Calculated properties

- CdMgSi<sub>2</sub>P<sub>4</sub> (space group I-4), holes: r²SCAN + spin-orbit coupling thermoelectric power at 900 K and a carrier density of 1e+18 cm⁻³ 778 μV/K, thermoelectric power at 900 K and a carrier density of 1e+19 cm⁻³ 580 μV/K, thermoelectric power at 900 K and a carrier density of 1e+20 cm⁻³ 383 μV/K, thermoelectric power at 900 K and a carrier density of 1e+21 cm⁻³ 189 μV/K